First-principles data

crystal  space group  theory  result
SrMg2Ta2O8  R3m  SevenNet-l3i5 (machine-learned potential)  unit cell volume (hexagonal axes, 39 atoms) 558.8 Å³
aluminate sodalite Ca<sub>4</sub>Al<sub>6</sub>O<sub>12</sub>S  -  SevenNet-l3i5+D3(BJ) (machine-learned potential)  volume of the conventional unit cell 738.3 Å³; number of formula units Z 2
hexagonal TiZnGa  P6<sub>3</sub>/mmc  SOGGA  unit cell volume (Z = 2) 88.11 Å³; volume per atom 14.69 Å³
CoBe2B2  Immm  r2SCAN  cell volume 74.20 Å³; number of atoms in the cell 10
chalcopyrite ZnGeAs2  I-42d  PBE  volume of the unit cell 375.9 Å³; number of atoms in the cell 16
rhombohedral Ni<sub>3</sub>ISn<sub>2</sub>N  R3m  PBEsol  unit cell volume (hexagonal axes, Z = 3) 357.6 Å³
tetragonal Pb<sub>4</sub>SnS<sub>3</sub>Se<sub>2</sub>  I4/mmm  PBEsol  unit cell volume (Z = 2) 527.0 Å³
orthorhombic TeO<sub>2</sub>  Ima2  N12  cell volume (24 atoms) 403.5 Å³; volume per atom 16.81 Å³
rhombohedral WS<sub>2</sub>  R-3m  r2SCAN+D3(BJ)  unit cell volume (hexagonal axes) 161.3 Å³; number of atoms in the cell 9
tetragonal CsSrSb  P4/nmm  r2SCAN  cell volume 290.7 Å³; number of formula units Z 2
orthorhombic TiTaW<sub>2</sub>Co<sub>12</sub>  Amm2  PET-OMat-S (machine-learned potential)  cell volume (32 atoms) 372.7 Å³; volume per atom 11.65 Å³
triclinic K<sub>2</sub>B<sub>4</sub>O<sub>7</sub>  P-1  r2SCAN  conventional cell volume 620.9 Å³; number of formula units Z 4; volume per atom 11.94 Å³
Sc2Mo3O12  Pbcn  r2SCAN  unit-cell volume 1235 Å³; number of formula units Z 4
monoclinic La<sub>2</sub>CuSi<sub>2</sub>  C2/m  r2SCAN  volume of the unit cell (Z = 4) 460.6 Å³
tetragonal MgGa<sub>2</sub>SiP<sub>4</sub>  I-42m  HSE06  volume of the unit cell (16 atoms) 330.1 Å³
hexagonal Co<sub>2</sub>Ga  P6<sub>3</sub>/mmc  PBE  cell volume V 71.04 Å³; number of formula units Z 2; volume per atom 11.84 Å³